DFT results

| compound | space group | case | method | remark | result |
|---|---|---|---|---|---|
| Sr2MgUO6 | P21/c | Sr vacancy, in the growth that favours it most | r²SCAN with HSE06 band edges | - | formation energy at the VBM for charge state +3 2.11 eV; formation energy at the VBM for charge state +1 2.96 eV; formation energy at the VBM for charge state 0 4.05 eV; formation energy at the VBM for charge state -1 5.11 eV; formation energy at the VBM for charge state -2 6.18 eV |
| BeZn3O4 | Pmn21 | Li replacing Zn (LiZn), 2a position (0, 0.15, 0), optimal growth conditions for forming this defect | r²SCAN with HSE06 band edges | further charges may be stable | formation energy at the VBM for charge state +1 2.10 eV; formation energy at the VBM for charge state 0 1.45 eV; formation energy at the VBM for charge state -1 2.12 eV |